compound	symmetry	method	remark	result
Ge3H12GaN	No. 160	vdW-DF2	-	cell volume V (hexagonal axes) 701.3 Å³; number of atoms in the cell 51; volume per atom 13.75 Å³
Co2Ca2O5	No. 123	DFT (r2SCAN)	not the ground state	conventional cell volume (9 atoms) 101.1 Å³
Al4BSb5	No. 119	DFT (r2SCAN)	-	unit cell volume 543.8 Å³; number of formula units Z 2
Mg2OS	I-42d	DFT (r2SCAN)	-	volume of the unit cell 260.7 Å³; number of atoms in the cell 16
ScCuPbS3	No. 63	DFT (r2SCAN)	-	unit-cell volume 479.3 Å³; number of formula units Z 4; volume per atom 19.97 Å³
BiSbS3	No. 62	HSE06+D3	-	unit cell volume 465.8 Å³; number of formula units Z 4
ZrPbS3	No. 62	HSE06+D3	-	cell volume (20 atoms) 449.8 Å³; volume per atom 22.49 Å³
trigonal GdH3	-	DFT (r2SCAN)	-	unit cell volume 239.8 Å³; number of atoms in the cell 24
Ga2In2PSb2As	No. 1	DFT-PBE	-	unit cell volume 230.0 Å³; number of formula units Z 1; volume per atom 28.74 Å³
CoFe2Si2	No. 12	DFT (r2SCAN)	-	volume of the conventional unit cell (Z = 4) 209.2 Å³
Pb4Mg2Se5Te	No. 156	HISS	-	volume of the unit cell (12 atoms) 419.6 Å³; volume per atom 34.97 Å³
Al4O9B2	No. 165	DFT (r2SCAN)	-	volume of the unit cell 268.2 Å³; number of atoms in the cell 30
Co3Nb3Ge2Si	No. 189	DFT-PBEsol	-	cell volume V (Z = 1) 122.0 Å³
Al3AsSb2	No. 156	PET-MAD-S 1.6 (machine-learned potential)	-	cell volume V 163.7 Å³; number of formula units Z 1; volume per atom 27.28 Å³
PrGeSi	No. 74	DFT (r2SCAN)	-	volume of the unit cell (Z = 4) 267.5 Å³
WNb2CN2	No. 6	r²SCAN+SOC	-	unit cell volume (6 atoms) 64.71 Å³